| formula | space group | theory | minimum Cu–Ga interatomic distance [angstrom] | minimum Pt–Ga interatomic distance [angstrom] | minimum Sr–Cu interatomic distance [angstrom] |
|---|---|---|---|---|---|
| SrPtCuGa$_{2}$ | P4/nmm | r2SCAN meta-GGA | 2.47 | 2.53 | 3.28 |